DFT results

Calculations on tetragonal As$_{2}$Cd [I4$_{1}$22, tetragonal] with r²SCAN yield a mean coefficient of linear thermal expansion at T = 300 K of 9.213 ×10⁻⁶ K⁻¹, a Grüneisen parameter at 300 K of 0.780, an isobaric heat capacity at 300 K of 71.79 J/(mol K) and an entropy at 298.15 K of 117.15 J/(mol K). With PET-OMAD-S (machine-learned potential), we obtain for cubic Br$_{4}$K$_{3}$Tl [Pm$\bar{3}$m, cubic] a mean coefficient of linear thermal expansion at T = 300 K of 36.60 ×10⁻⁶ K⁻¹, a Grüneisen parameter at 300 K of 1.575, an isobaric heat capacity at 300 K of 207.04 J/(mol K) and an entropy at 298.15 K of 415.12 J/(mol K). Calculations on hexagonal CaMg$_{7}$ [P$\bar{6}$m2, hexagonal] with PBEsol yield a mean coefficient of linear thermal expansion at T = 300 K of 24.03 ×10⁻⁶ K⁻¹, a Grüneisen parameter at 300 K of 1.479, an isobaric heat capacity at 300 K of 198.40 J/(mol K) and an entropy at 298.15 K of 272.16 J/(mol K). Experiment gives O4VY (I41/amd) a linear thermal expansion coefficient of 7.3 10⁻⁶/K. Experiment gives O4VY (zircon, I41/amd) a heat capacity of 115 J/(mol K) (298 K). With r²SCAN, we obtain for scheelite-type O$_{4}$VY a mean coefficient of linear thermal expansion at T = 300 K of 6.289 ×10⁻⁶ K⁻¹, a Grüneisen parameter at 300 K of 1.124, an isobaric heat capacity at 300 K of 111.00 J/(mol K) and an entropy at 298.15 K of 106.56 J/(mol K). Measurements on CaTe (Fm-3m) find a standard entropy of 80.8 J/(mol K) (B1, 298.15 K). Calculations on rock-salt CaTe [Fm$\bar{3}$m, cubic] with PBEsol yield a mean coefficient of linear thermal expansion at T = 300 K of 15.57 ×10⁻⁶ K⁻¹, a Grüneisen parameter at 300 K of 1.477, an isobaric heat capacity at 300 K of 49.22 J/(mol K) and an entropy at 298.15 K of 80.78 J/(mol K). Measurements on AgGaTe2 (I-42d) find a linear thermal expansion coefficient of 4.2 10⁻⁶/K and a standard entropy of 186.8 J/(mol K) (298 K, EMF). Calculations on tetragonal AgGaTe$_{2}$ [I$\bar{4}$2d, tetragonal] with r²SCAN yield a mean coefficient of linear thermal expansion at T = 300 K of 8.158 ×10⁻⁶ K⁻¹, a Grüneisen parameter at 300 K of 0.867, an isobaric heat capacity at 300 K of 97.28 J/(mol K) and an entropy at 298.15 K of 179.00 J/(mol K). With PET-OMAD-S (machine-learned potential), we obtain for hexagonal NbS [P$\bar{6}$m2, hexagonal] a mean coefficient of linear thermal expansion at T = 300 K of 8.680 ×10⁻⁶ K⁻¹, a Grüneisen parameter at 300 K of 1.821, an isobaric heat capacity at 300 K of 44.90 J/(mol K) and an entropy at 298.15 K of 51.60 J/(mol K). Calculations on tetragonal CoRhSi$_{4}$ [P4/mmm, tetragonal] with PET-OMAD-S (machine-learned potential) yield a mean coefficient of linear thermal expansion at T = 300 K of 8.393 ×10⁻⁶ K⁻¹, a Grüneisen parameter at 300 K of 1.642, an isobaric heat capacity at 300 K of 130.50 J/(mol K) and an entropy at 298.15 K of 132.96 J/(mol K). With r²SCAN, we obtain for SiTe2 [I-42d] a mean coefficient of linear thermal expansion at T = 300 K of 9.187 ×10⁻⁶ K⁻¹, a Grüneisen parameter at 300 K of 0.425, an isobaric heat capacity at 300 K of 69.24 J/(mol K) and an entropy at 298.15 K of 119.19 J/(mol K). With r²SCAN, we obtain for ScInNb2O8 [P2] a mean coefficient of linear thermal expansion at T = 300 K of 4.043 ×10⁻⁶ K⁻¹, a Grüneisen parameter at 300 K of 0.823, an isobaric heat capacity at 300 K of 226.3 J/(mol K) and an entropy at 298.15 K of 213.5 J/(mol K). With PBEsol, we obtain for tetragonal BeCdGe$_{2}$P$_{4}$ [I$\bar{4}$, tetragonal] a mean coefficient of linear thermal expansion at T = 300 K of 4.901 ×10⁻⁶ K⁻¹, a Grüneisen parameter at 300 K of 0.661, an isobaric heat capacity at 300 K of 170.08 J/(mol K) and an entropy at 298.15 K of 202.00 J/(mol K). Calculations on monoclinic AlGaS$_{3}$ [Cc, monoclinic] with PET-OMAD-S (machine-learned potential) yield a mean coefficient of linear thermal expansion at T = 300 K of 4.593 ×10⁻⁶ K⁻¹, a Grüneisen parameter at 300 K of 0.261, an isobaric heat capacity at 300 K of 108.45 J/(mol K) and an entropy at 298.15 K of 133.35 J/(mol K).